Computed values

PET-OMat-S (machine-learned potential) gives WRuSi (F-43m, no. 216) a lowest optical phonon at the zone centre (negative if imaginary) of 212.0 cm⁻¹.

DFT (PBEsol) predicts that TaSiGe<sub>2</sub> (R-3m, no. 166) has a lowest optical phonon at the zone centre (negative if imaginary) of 105.8 cm⁻¹.

r2SCAN meta-GGA predicts that Ta2MoN3 (P-6m2) has a lowest optical phonon at the zone centre (negative if imaginary) of 120.1 cm⁻¹.

DFT (PBE) predicts that SrAs<sub>2</sub>O<sub>6</sub> (P-31m, no. 162) has a lowest optical phonon at the zone centre (negative if imaginary) of 124.3 cm⁻¹.

rigid-ion Morse (force field) predicts that MgZnO2 (R3m) (-0.75% biaxial strain in the (0001) plane) has a lowest optical phonon at the zone centre (negative if imaginary) of 107.7 cm⁻¹.

MACE-MPA-0 (machine-learned potential) gives TaWVRu (F-43m, no. 216) a lowest optical phonon at the zone centre (negative if imaginary) of 133.3 cm⁻¹.

DFT (PBEsol) gives WNbC (R3m) a lowest optical phonon at the zone centre (negative if imaginary) of 161.0 cm⁻¹.

DFT (PBEsol) predicts that K4BeSb2 (R-3m) has a lowest optical phonon at the zone centre (negative if imaginary) of 27.63 cm⁻¹.

DFT (PBEsol) predicts that InBN<sub>2</sub> (P-4m2, no. 115) has a lowest optical phonon at the zone centre (negative if imaginary) of 243.7 cm⁻¹.

DFT (PBEsol) predicts that RhPtCu<sub>2</sub> (P4/mmm, no. 123) has a lowest optical phonon at the zone centre (negative if imaginary) of 126.7 cm⁻¹.

DFT (PBEsol) gives rock-salt strontium sulfide (Fm-3m, no. 225) (uniaxially strained by +2.4% along [111]) a lowest optical phonon at the zone centre (negative if imaginary) of 179.7 cm⁻¹, a mean lattice thermal conductivity at 300 K of 11.27 W/(m K), a lattice thermal conductivity across the c axis at 300 K of 11.30 W/(m K), a lattice thermal conductivity along the c axis at 300 K of 11.21 W/(m K) and a mean lattice thermal conductivity at 300 K with a single isotope of each element of 11.36 W/(m K).

DFT (PBEsol) predicts that KAlSi (F-43m, no. 216) has a lowest optical phonon at the zone centre (negative if imaginary) of 225.8 cm⁻¹.

DFT (PBEsol) predicts that antifluorite rubidium sulfide (at 2 gigapascals) has a lowest optical phonon at the zone centre (negative if imaginary) of 93.87 cm⁻¹, a mean lattice thermal conductivity at 300 K of 4.560 W/(m K) and a mean lattice thermal conductivity at 300 K with a single isotope of each element of 4.601 W/(m K).

DFT (PBE) predicts that CoAgAl<sub>2</sub> (Fm-3m, no. 225) has a lowest optical phonon at the zone centre (negative if imaginary) of 123.2 cm⁻¹.

DFT (PBEsol) gives ordered Ga<sub>0.5</sub>Al<sub>0.5</sub>Sb (P-4m2, no. 115) a lowest optical phonon at the zone centre (negative if imaginary) of 56.61 cm⁻¹, a mean lattice thermal conductivity at 300 K of 32.72 W/(m K), a lattice thermal conductivity across the c axis at 300 K of 33.50 W/(m K), a lattice thermal conductivity along the c axis at 300 K of 31.17 W/(m K) and a mean lattice thermal conductivity at 300 K with a single isotope of each element of 33.46 W/(m K).

SevenNet-0 (machine-learned potential) gives rock-salt titanium nitride (uniaxially strained by -1.2% along [110]) a lowest optical phonon at the zone centre (negative if imaginary) of 490.1 cm⁻¹.